Within r²SCAN+rVV10, Ag2PbMgCl6 (R3) is found to have a minimum Mg–Cl interatomic distance of 2.50 angstrom, a minimum Ag–Cl interatomic distance of 2.64 angstrom and a minimum Pb–Cl interatomic distance of 2.83 angstrom.

Within r²SCAN+rVV10, C14H16FN5O3 (P-1) is found to have a minimum H–N interatomic distance of 1.01 angstrom, a minimum C–H interatomic distance of 1.08 angstrom, a minimum C–O interatomic distance of 1.25 angstrom, a minimum C–N interatomic distance of 1.34 angstrom, a shortest C–C bond length of 1.36 angstrom and a minimum C–F interatomic distance of 1.36 angstrom.

Within r²SCAN+rVV10, BaZr2Bi2 (I4/mmm) is found to have a minimum Zr–Bi interatomic distance of 3.02 angstrom and a minimum Ba–Bi interatomic distance of 3.68 angstrom.

AgCd2GaS4 (Pmn21) was studied in DFT (r2SCAN), where its minimum Ga–S interatomic distance equals 2.28 angstrom, its minimum Cd–S interatomic distance equals 2.53 angstrom and its minimum Ag–S interatomic distance equals 2.56 angstrom.

Within DFT (r2SCAN), aluminum orthophosphate (AlPO4) (C2/c) is found to have a minimum P–O interatomic distance of 1.52 angstrom and a minimum Al–O interatomic distance of 1.73 angstrom.

KScPuCl6 (P-31c) was studied in r²SCAN+rVV10, where its minimum Sc–Cl interatomic distance equals 2.52 angstrom, its minimum Pu–Cl interatomic distance equals 2.81 angstrom and its minimum K–Cl interatomic distance equals 3.07 angstrom.

Within r²SCAN+U, Cs2UOCl5 (I4mm) is found to have a minimum U–O interatomic distance of 1.81 angstrom, a minimum U–Cl interatomic distance of 2.59 angstrom and a minimum Cs–Cl interatomic distance of 3.71 angstrom.

Ba3InGa3 (C2/m) was studied in DFT (r2SCAN), where its shortest Ga–Ga bond length equals 2.50 angstrom, its minimum In–Ga interatomic distance equals 2.86 angstrom and its minimum Ba–Ga interatomic distance equals 3.41 angstrom.

Within r²SCAN+rVV10, LaY3Te6 (P21/m) is found to have a minimum Y–Te interatomic distance of 2.99 angstrom and a minimum La–Te interatomic distance of 3.28 angstrom.

SrMgSb2 (I4/mmm) was studied in r²SCAN+rVV10, where its minimum Mg–Sb interatomic distance equals 2.87 angstrom, its shortest Sb–Sb bond length equals 3.16 angstrom and its minimum Sr–Sb interatomic distance equals 3.42 angstrom.

Within r²SCAN+rVV10, AcP2 (Cc) is found to have a shortest P–P bond length of 2.19 angstrom and a minimum Ac–P interatomic distance of 3.04 angstrom.

Within DFT (r2SCAN), ordered AgBiSe0.5S1.5 (Imm2) is found to have a minimum Bi–S interatomic distance of 2.75 angstrom, a minimum Ag–S interatomic distance of 2.78 angstrom and a minimum Ag–Se interatomic distance of 2.80 angstrom.

Within DFT (r2SCAN), platinum (Pt) (P63/mmc) is found to have a shortest Pt–Pt bond length of 2.76 angstrom.

KAgHg2Cl6 (C2/c) was studied in r²SCAN+rVV10, where its minimum Hg–Cl interatomic distance equals 2.35 angstrom, its minimum Ag–Cl interatomic distance equals 2.62 angstrom and its minimum K–Cl interatomic distance equals 3.16 angstrom.

clinoenstatite-type magnesium metagermanate was studied in DFT (r2SCAN), where its minimum Ge–O interatomic distance equals 1.71 angstrom and its minimum Mg–O interatomic distance equals 2.02 angstrom.

LaAu2Al2 (P4/nmm) was studied in DFT (r2SCAN), where its minimum Au–Al interatomic distance equals 2.54 angstrom and its minimum La–Al interatomic distance equals 3.40 angstrom.

Ca3Pt4Si2 (C2/m) was studied in DFT (r2SCAN), where its minimum Pt–Si interatomic distance equals 2.33 angstrom and its minimum Ca–Pt interatomic distance equals 2.93 angstrom.

Within r²SCAN+rVV10, NiS6Br2 (P-1) is found to have a shortest S–S bond length of 2.04 angstrom, a minimum Ni–S interatomic distance of 2.17 angstrom and a minimum Ni–Br interatomic distance of 2.32 angstrom.

Within DFT (r2SCAN), Sc2Au2Bi (P4/mbm) is found to have a shortest Au–Au bond length of 2.86 angstrom, a minimum Sc–Au interatomic distance of 2.89 angstrom and a minimum Au–Bi interatomic distance of 3.11 angstrom.

AgMnF5 (P-1) was studied in r²SCAN+U, where its minimum Mn–F interatomic distance equals 1.82 angstrom and its minimum Ag–F interatomic distance equals 2.14 angstrom.

Mo6Fe3NiN2 (P21) was studied in DFT (r2SCAN), where its minimum Mo–N interatomic distance equals 2.08 angstrom, its shortest Fe–Fe bond length equals 2.46 angstrom and its minimum Fe–Ni interatomic distance equals 2.48 angstrom.

cobalt sesquioxide (Co2O3) (R-3) was studied in r²SCAN+U, where its minimum Co–O interatomic distance equals 1.89 angstrom.

Within r²SCAN+rVV10, C13H15NO4 (P-1) is found to have a minimum C–H interatomic distance of 1.08 angstrom, a minimum C–N interatomic distance of 1.28 angstrom, a shortest C–C bond length of 1.33 angstrom and a minimum C–O interatomic distance of 1.35 angstrom.

Within r²SCAN+rVV10, Nb2Te9 (P-1) is found to have a shortest Te–Te bond length of 2.69 angstrom and a minimum Nb–Te interatomic distance of 2.84 angstrom.